Formula, Symmetry, Case, Method, Remark, Result
Sc3Ti4WN8, R-3m, -, r²SCAN, -, density 6.39 g/cm³; cohesive energy 6.62 eV/atom; states at Fermi level 0.39 per eV per atom
ordered Ga0.25Al0.75Sb, P-43m, -, r²SCAN + spin-orbit coupling, "The undoped crystal's own electrons and holes change the coefficient by 10 μV/K or more up to 10¹⁸ per cm³ at 900 K, and the second set's often at heavier doping and lower temperature too. Those values hang on the gap, and on giving electrons and holes the same relaxation time. r2SCAN usually makes a gap too narrow. HSE06 gives these bands a gap of 0.90 eV", undoped carriers of each sign (300 K) 4.3e+13 per cm³; undoped carriers of each sign (600 K) 4e+16 per cm³; undoped carriers of each sign (900 K) 5.6e+17 per cm³
PSnSr, P4/nmm, -, PBEsol + spin-orbit coupling, -, root mean square Fermi speed 0.80 ×10⁶ m/s; coupling weighted logarithmic mean phonon energy 9.4 meV; coupling weighted root mean square phonon energy 13 meV; lambda times mean square phonon energy 77 meV²; phonon energy below which half of lambda lies 8.9 meV; highest phonon energy 46 meV
BaF6Pb2, Immm, -, r²SCAN, -, volume 18 Å³/atom
a-Zr0.7Sc0.3O1.13N0.48/GaN, -, -, r²SCAN with hybrid band edges, a learned potential made the glass; this method failed a lab check: barrier for electrons, electron barrier 0.936 eV
Sc3Te4, Pbam, -, HSE06, -, theoretical band gap with spin-orbit coupling 0.00 eV
WO3, P21/c, electrons, HSE06 + spin-orbit coupling, -, Seebeck coefficient at 600 K (doping 1e+18 per cm³) -643 μV/K; Seebeck coefficient at 600 K (doping 1e+19 per cm³) -445 μV/K; Seebeck coefficient at 600 K (doping 1e+20 per cm³) -249 μV/K; Seebeck coefficient at 600 K (doping 1e+21 per cm³) -77 μV/K
ScTeY2, Amm2, -, r²SCAN+rVV10, -, states at the Fermi level per eV per atom of its element (Y 4d) 0.48; states at the Fermi level per eV per atom of its element (Sc 3d) 0.52; states at the Fermi level per eV per atom of its element (Te 5s) 0.004; states at the Fermi level per eV per atom of its element (Te 5p) 0.023
Pnma TaVO5(010)/Pmn2_1 Cu2ZnSiS4(010) interface, -, -, r²SCAN+rVV10 with HSE06 band edges, -, valence offset (film less substrate) -2.64 eV; conduction offset (film less substrate) -1.84 eV
HfRhZr2, P4/mmm, -, r²SCAN, -, unscreened plasma energy of free electrons 4.15 eV; least unscreened plasma energy over polarisations 3.78 eV; lowest plasmon 12.94 eV; plasmonic quality −ε1/ε2 at 633 nm 0.13; sunlight absorbed by an opaque piece 38 %; daylight through a 10 nm film 20 %
ordered MgSe0.2S0.8, I4/mmm, -, r²SCAN, -, isochoric specific heat at 298 K 0.690 J/(g K)
Cu4PdZn15, P4/mmm, -, r²SCAN, -, mean Bader charge (Pd) -0.64 e; mean Bader charge (Cu) -0.19 e; mean Bader charge (Zn) 0.09 e
Be3Se4Zn, P-43m, at 600 K, r²SCAN, -, frequency below which heat is carried (50%) 61 cm-1; frequency below which heat is carried (90%) 158 cm-1
Co2Ge2NbV, Pm, -, r²SCAN, -, "electrons per atom (filled shells, Nb 4d) 4.2; band centre from the valence band top (filled shells, Nb 4d) -2.28 eV; electrons per atom (filled shells, V 3d) 3.9; band centre from the valence band top (filled shells, V 3d) -1.51 eV; electrons per atom (filled shells, Co 3d) 7.9; band centre from the valence band top (filled shells, Co 3d) -1.76 eV"
amorphous Si39Zr31Ta30 oxide, -, -, r²SCAN+rVV10, a learned potential made the glass, harmonic heat capacity (500 K) 0.517 J/(g K); harmonic heat capacity (600 K) 0.541 J/(g K)
Fe3Sc2Si, R-3m, -, r²SCAN + spin-orbit coupling, -, "orbital moments (spins along c, Sc) -0.004 μB; orbital moments (spins along a, Sc) -0.001 μB"
VRuIrAl, F-43m, -, r²SCAN, -, theoretical whole band gap of the insulating spin 0.51 eV
B2F8V, C2/m, -, r²SCAN+U+rVV10, -, volume 11 Å³/atom
Y2VO4(PO4), I-4m2, electrons, r²SCAN + spin-orbit coupling, -, Seebeck coefficient at 900 K (doping 1e+18 per cm³) -725 μV/K; Seebeck coefficient at 900 K (doping 1e+19 per cm³) -527 μV/K; Seebeck coefficient at 900 K (doping 1e+20 per cm³) -330 μV/K; Seebeck coefficient at 900 K (doping 1e+21 per cm³) -146 μV/K
CoNi4Pd3, I4/mmm, -, r²SCAN, -, plasma frequency 5.53 eV; rms Fermi velocity 3.75 ×10⁵ m/s; resistivity times mean free path 7.99 ×10⁻¹⁶ Ω m²; lowest plasma frequency 5.31 eV; highest plasma frequency 5.64 eV; resistivity times mean free path along best axis 7.42 ×10⁻¹⁶ Ω m²
Cr3FeMn2O8, R-3m, -, r²SCAN+U, -, shear modulus 64.6 GPa; Young's modulus 173 GPa; Poisson ratio 0.34; density 4.91 g/cm³; hydrostatic bulk modulus 184 GPa; universal anisotropy index 0.44
Cd2MgO4Zn, Imma, "vacancy on the cadmium sublattice, site 4a at 0 0 0, in the growth that favours it most", r²SCAN with HSE06 band edges, -, formation energy with Fermi level in mid gap 2.09 eV
Cr2NO5Sr2, P4/mmm, -, r²SCAN+U, -, net moment 0.0 μB/atom
CaZrF6, Cmme, -, HSE06, -, electronic permittivity 2.32; refractive index 1.52; birefringence 0.005; reflectance below the gap 0.043; electronic polarisability 7.48 Å³ per formula unit